## CaAgAs (Pnma)
r2SCAN meta-GGA results
remark: may be too low, without LO-TO splitting
highest phonon frequency: 237 cm-1

## Sc3WO7 (C222_1), (011) surface plane, terminated by 3 O over 2 O, from the bulk band edges
r2SCAN+U results
surface ionization energy: 5.44 eV

## vanadium(IV) sulfide (C2/m)
r2SCAN + spin-orbit coupling results
spin magnetisation: 0.21 T

## CaNiPdAl5 (Imm2)
r2SCAN meta-GGA results
interband ε2 (3 eV): 16
interband ε2 (5 eV): 5.6

## MgCuAs (P4/nmm), V_As center
HSE06 hybrid DFT results
remark: further charges may be stable
transition level above valence band (+1/0): 0.22 eV
transition level below conduction band (+1/0): 0.01 eV

## ScMg2Pd2Zn (Pmc2_1)
r2SCAN meta-GGA results
unscreened plasma energy of free electrons: 4.62 eV
least unscreened plasma energy over polarisations: 4.27 eV
lowest plasmon: 10.89 eV
plasmonic quality −ε1/ε2 at 633 nm: 0.76
sunlight absorbed by an opaque piece: 31 %
daylight through a 10 nm film: 30 %

## CaMg2F6 (C2/m), electrons
HSE06 + spin-orbit coupling results
Seebeck coefficient at 300 K (doping 1e+18 per cm³): -424 μV/K
Seebeck coefficient at 300 K (doping 1e+19 per cm³): -231 μV/K
Seebeck coefficient at 300 K (doping 1e+20 per cm³): -78 μV/K

## SrZn2Ti2O7 (Imm2)
r2SCAN meta-GGA results
energy above hull: 56 meV/atom
cohesive energy: 5.60 eV/atom
density: 4.85 g/cm³

## tetragonal barium dioxide
an estimate of Ce³⁺'s light (r2SCAN+U ΔSCF and a learned potential's force constants) results
estimated Stokes shift of Ce³⁺: 0.26 eV
estimated width of each of Ce³⁺'s two emission bands at 300 K: 211 meV

## Sr2CaSbO6 (C2/m)
r2SCAN meta-GGA results
states at Fermi level with spin-orbit coupling: 0.65 per eV per atom

## Al3NP2 (Imm2)
r2SCAN meta-GGA results
formation energy: -0.88 eV/atom

## RhSiTe (P2_1/c)
r2SCAN meta-GGA results
mean electron effective mass: 0.50 m_e